Simulation summary

formula, symmetry, system, theory, remark, result, measured
KNiRuCl6, "P312, No. 149", -, r²SCAN+U+rVV10, -, energy above hull 35 meV/atom; density 3.01 g/cm³, -
selenium trioxide (SeO3), "Ama2, No. 40", -, r²SCAN+rVV10, -, formation energy -0.39 eV/atom, "SeO3 (P-421c): formation enthalpy -166.9 kJ/mol, or -0.4325 eV/atom (298 K)"
Fe5Pb, P-3m1, spins ferromagnetic, mBEEF, -, volume 13.6 Å³/atom, -
Pt2HfO6, "P-31m, No. 162", -, r²SCAN, -, elastic constant (C11) 404 GPa; elastic constant (C12) 199 GPa; elastic constant (C13) 188 GPa; elastic constant (C33) 228 GPa; elastic constant (C44) 144 GPa; elastic constant (C15) 11.2 GPa, -
Y12Ru6In, "Im-3, No. 204", -, r²SCAN, -, volume 25.3 Å³/atom, -
ZrHf2C2, "Immm, No. 71", -, r²SCAN, -, formation energy -0.91 eV/atom, -
CAs2O5, "P1, No. 1", -, r²SCAN, signs depend on the cell's orientation, second-harmonic coefficient (d22) -2.64 pm/V; second-harmonic coefficient (d12) 2.08 pm/V; second-harmonic coefficient (d31) -1.56 pm/V; second-harmonic coefficient (d16) -1.47 pm/V; second-harmonic coefficient (d32) 1.22 pm/V; second-harmonic coefficient (d11) 1.22 pm/V, -
La3AlVS7, P63, -, r²SCAN and HSE06, -, electronic permittivity 6.02; ionic permittivity 9.23; refractive index 2.45; birefringence 0.009; reflectance below the gap 0.177; electronic polarisability 41.2 Å³ per formula unit, -
Li2MgPb, "Fm-3m, No. 225", -, r²SCAN, -, formation energy -0.31 eV/atom, -
GeTeSe, Pna21, -, r²SCAN+rVV10, -, volume 30.2 Å³/atom, -
NbAs (001) [I4_1md]/GeTe (11-20) [R3m] junction, -, -, r²SCAN+rVV10, -, shortest distance across 2.54 Å, -
Nd2USe5, Pnma, -, r²SCAN+rVV10, -, elastic constant (C44) 40.9 GPa; elastic constant (C55) 35.3 GPa; elastic constant (C66) 36.4 GPa, -
AuGeAs2, "C2/m, No. 12", -, optB88-vdW, -, volume 20.9 Å³/atom, -
Ta2Be3, "Cmcm, No. 63", (1 5 1) surface, r²SCAN, -, surface energy 3.18 J/m2, -
Cd2SeTe (001)–TiPdGe interface, -, -, r²SCAN, -, interface energy 0.41 J/m², -
"Ge0.125Si0.875/Ge0.4375Si0.5625 heterojunction, coherently strained to (001)-oriented Si", -, -, HSE06 + SOC, -, electron barrier from the first layer into the second 0.117 eV; hole barrier from the first layer into the second -0.323 eV; theoretical first layer's gap 1.02 eV; theoretical second layer's gap 0.816 eV, -
Rh2AuSn, "Fm-3m, No. 225", 119Sn Mössbauer spectroscopy, r²SCAN, -, isomer shift against CaSnO3 or SnO2 (Sn) 1.42 mm/s; quadrupole splitting (Sn) 0.00 mm/s, -
Ca2Au4Zn3, "Cmce, No. 64", -, r²SCAN, -, states at the Fermi level 0.31 per eV per atom, -
La6Al2Ge, "P-62m, No. 189", -, r²SCAN, -, quadrupole coupling size (Ge) 11.1 MHz; highest NQR line (Ge) 1.85 MHz, -
HgCd7Te8, "F-43m, No. 216", La substitutional on Hg, r²SCAN+rVV10 with HSE06 band edges, -, transition level above valence band (+1/0) 1.27 eV; transition level below conduction band (+1/0) 0.01 eV, -
C3I6, "P-1, No. 2", on the lattice of C3Br6, sX-LDA, -, theoretical band gap 0.58 eV, -
Zn4Ga5Al3O16, R-3m, -, r²SCAN, -, volume 10.0 Å³/atom, -
InS, Pnnm, Ni on In's site, "r²SCAN, against HSE06's band edges", -, "defect's donor level, below the conduction-band bottom 1.58 eV; defect's acceptor level, above the valence-band top 0.72 eV; defect's deepest level, from the nearer band edge 0.72 eV", -
C14H14Br4O5, P-1, -, r²SCAN+rVV10 shifted to the HSE06 gap, -, onset of direct absorption at 1 per μm 4.60 eV; theoretical onset above band gap 0.04 eV; onset of direct absorption at 10 per μm 4.70 eV; direct absorption at 589 nm 0.00 per μm; efficiency of an ideal solar cell 0.5 μm thick by direct absorption 0.0 %, -
Sr2NiIrO6, "P2_1/c, No. 14", "neutral O vacancy defect, site 4e at 0.21 0.0 0.26, O-rich", r²SCAN+U, -, formation energy 3.36 eV, -
Ag2BiO3, "Pnn2, No. 34", -, r²SCAN, -, bulk modulus 108 GPa, -
C14H10HgN6S2, "C2/c, No. 15", "(2 0 -1) surface, top layer H (out of CH2), then H (out of CH), half a plane of C, half a plane of C, HN, half a plane of C, half a plane of C, CHNS, C (out of CH), CH (out of CH2), 2 N, CH2, CH, H (out of CHNS) and 2 C, from the bulk band edges", r²SCAN+rVV10, -, surface ionization energy 6.45 eV, -
Cu2ZnMn(AsO4)2, "P1, No. 1", -, G0W0 from HSE06, -, least direct gap within one spin by G0W0 from HSE06 2.41 eV; splitting of the conduction edge between the spins by G0W0 from HSE06 0.00 eV; band gap by G0W0 from HSE06 2.30 eV; splitting of the valence edge between the spins by G0W0 from HSE06 0.00 eV, -
dicalcium ruthenate (Ca2RuO4), "P2_1/c, No. 14", "(1 0 0) surface, top layer O, then Ca", r²SCAN, -, work function 2.64 eV, -
Cs3Mn4P12O36, Cm, -, HSE06, -, theoretical band gap 1.52 eV, -
Rb2HfO3, "Cmcm, No. 63", -, HSE06+D3, -, magnetic moment 0.00 μB/atom, -
BaGeTeO6, "P-6c2, No. 188", hole-type charge carriers, r²SCAN + SOC, -, Seebeck coefficient at 600 K (doping 1e+18 per cm³) 789 μV/K; Seebeck coefficient at 600 K (doping 1e+19 per cm³) 591 μV/K; Seebeck coefficient at 600 K (doping 1e+20 per cm³) 394 μV/K; Seebeck coefficient at 600 K (doping 1e+21 per cm³) 205 μV/K, -